Simulation summary

formula, space group, system, theory, remark, result, experiment
NbS, #109, -, r²SCAN, -, Nb 4d contribution to N(E_F) in states per eV per Nb atom 0.86; S 3p contribution to N(E_F) in states per eV per S atom 0.11, -
MgTiW(PO₄)₃, #9, -, r²SCAN+U, -, mean phonon frequency ⟨ω⟩ for Mg atoms 241 cm⁻¹; mean phonon frequency ⟨ω⟩ for Ti atoms 299 cm⁻¹; mean phonon frequency ⟨ω⟩ for W atoms 177 cm⁻¹; mean phonon frequency ⟨ω⟩ for P atoms 652 cm⁻¹; mean phonon frequency ⟨ω⟩ for O atoms 512 cm⁻¹, -
TiRuCoP₂, #119, -, r²SCAN+rVV10, -, E_f -0.70 eV/atom, -
ordered Ga₀.₁₂₅Al₀.₈₇₅N, #8, "C substituting for N, site 2a at 0.81 0 1, in the growth that favours it most", r²SCAN with HSE06 band edges, -, formation energy at the VBM for charge state +3 2.79 eV; formation energy at the VBM for charge state 0 3.50 eV; formation energy at the VBM for charge state -1 5.29 eV, -
TiPtCu₄, #216, -, GGA-PBEsol, doubtful: two programs disagree under PBEsol, directionally averaged bare plasma frequency 2.231 eV; direction-averaged ρλ 34.53 10⁻¹⁶ Ω m², -
Ag2ZnSiSe4, Pc, (110) surface, r²SCAN, -, surface energy 0.24 J/m^2, -
K/AlGaAs₂(001), -, -, r²SCAN, -, interface energy -0.31 J/m^2, -
Zr₃Ni₃Sb₄, #220, -, HSE, -, "calculated smallest direct band-gap energy E_g,dir 0.88 eV", -
FrKMnCl₄, #11, -, r²SCAN+U+rVV10, -, "m*_h,b 0.74 m_e; m_h* along a 15 m_e", -
BiSbSeTe₂, #10, -, optB86b-vdW, -, E_f -0.25 eV/atom, -
orthorhombic LaFeO3, Pnma, -, r²SCAN+U, -, rms vibrational amplitude of lanthanum along a single axis at T = 298 K 0.073 Å; rms vibrational amplitude of iron along a single axis at T = 298 K 0.062 Å; rms vibrational amplitude of oxygen along a single axis at T = 298 K 0.083 Å, -
MnFe2Pt2Ni5, P4mm, -3.6% uniaxial strain along [001], AM05, -, net magnetic moment μ 1.20 Bohr magnetons per atom, -
MoFeSi, #216, -, r²SCAN, -, average volume per atom 13.9 Å3/atom, -
HfNbSi2O7, C2, -, GGA-PBEsol, -, lowest Γ-point phonon frequency excluding acoustic modes (imaginary reported as negative) 121.5 cm⁻¹, -
GaAs, -, "Zr migration by the interstitial mechanism, zinc-blende, charge +1, unpaired electrons: 3", HSE, "If the spin changes on the way, to 1 unpaired electrons, the barrier in r2SCAN could be as low as 1.26 eV", migration barrier in all three dimensions 2.23 eV, -
TiVNi₆, #187, -, r²SCAN, -, "absorption cross section per particle volume (C_abs/V) for a small sphere immersed in water, 400 to 700 nm 7.9 μm²/μm³; absorption cross section per particle volume (C_abs/V) for a small sphere immersed in water, 700 to 1350 nm 2.3 μm²/μm³", -
rutile GeO₂, -, "vacancy-mediated O self-diffusion, charge state +2", RPA+ on HSE06's orbitals, not checked against measurements, E_mig for one 2.68 Å hop (second-shortest jump length) 1.72 eV, -
kesterite Cu₂ZnSnS₄, -, -, r²SCAN, -, average high-frequency dielectric constant ε_∞ 9.28, "electronic permittivity = 6.95 (Sellmeier extrapolation to infinite wavelength, spectroscopic ellipsometry)"
Ca₂ZrMoO₆, #14, -, r²SCAN+U, -, rms vibrational amplitude of calcium along a single axis at T = 298 K 0.084 Å; rms vibrational amplitude of zirconium along a single axis at T = 298 K 0.058 Å; rms vibrational amplitude of molybdenum along a single axis at T = 298 K 0.054 Å; rms vibrational amplitude of oxygen along a single axis at T = 298 K 0.082 Å, -
V8Ni, I4/mmm, "(301) surface, no spin", r²SCAN, -, WF 4.70 eV, -
ordered Mg₀.₁₂₅Cd₀.₈₇₅O, #156, "Cl substituting for O, site 1b at 1/3 2/3 0.89, in the growth that favours it most", r²SCAN with HSE06 band edges, "further charges may be stable; Its formation energy is below zero at every Fermi level, so either the crystal takes up this defect in bulk, or a competing phase that would limit it isn't listed", formation energy at the VBM for charge state +1 -1.66 eV, -
BAsO₃Se, #4, -, r²SCAN+rVV10, -, density ρ 3.96 g/cm3; energy relative to competing phases 47 meV per atom; E_coh 5.01 eV/atom, -
Ca₂CoSbO₆, #11, -, r²SCAN+U, -, oxygen 2p occupation number per atom 5.2; occupied O 2p band center relative to the valence band maximum -2.19 eV, -
Td-WTe₂/single-layer MoSe₂ junction, -, -, r²SCAN+rVV10, -, unrelaxed work of separation W_sep 0.274 J/m^2; interfacial spacing 3.494 Å; WF of the contact 4.595 eV; change in vacuum level upon adsorption of the 2D material 0.084 eV, -